At the HSE06, with the vacuum from r²SCAN level, ilmenite-type cadmium metagermanate (0001) shows a HSE06 depth of the valence band maximum below the vacuum level of 6.45 eV and a depth of the HSE06 conduction band minimum below the vacuum level of 3.07 eV.
At the HSE06, with the vacuum from r²SCAN+rVV10 level, the (0001) surface of KAs4O6Cl (P6/mmm) shows a HSE06 depth of the valence band maximum below the vacuum level of 7.03 eV and a HSE06 electron affinity of the most stable surface of 2.33 eV.
At the HSE06, with the vacuum from r²SCAN+rVV10 level, AgBiCr₂O₈ (112) (I-4) shows a HSE06 depth of the valence band maximum below the vacuum level of 7.88 eV and a HSE06 electron affinity of the most stable surface of 5.37 eV.
According to HSE06, with the vacuum from r²SCAN+rVV10, lead aluminate (100) (Ama2) (against: CdTe) has a HSE06 depth of the valence band maximum below the vacuum level of 6.79 eV and a depth of the HSE06 conduction band minimum below the vacuum level of 1.85 eV.
According to HSE06, with the vacuum from r²SCAN+rVV10, RbNa₂Ag₃Sb₂ (0001) (R-3m) has a HSE06 depth of the valence band maximum below the vacuum level of 2.88 eV and a depth of the HSE06 conduction band minimum below the vacuum level of 1.89 eV.
At the HSE06, with the vacuum from r²SCAN+rVV10 level, the (001) surface of UB2O6 (C2/c) shows a HSE06 depth of the valence band maximum below the vacuum level of 9.31 eV and a HSE06 electron affinity of the most stable surface of 4.54 eV.
According to HSE06, with the vacuum from r²SCAN+rVV10, defect stannite mercury thiogallate (001) has a HSE06 depth of the valence band maximum below the vacuum level of 6.10 eV and a HSE06 electron affinity of the most stable surface of 3.53 eV.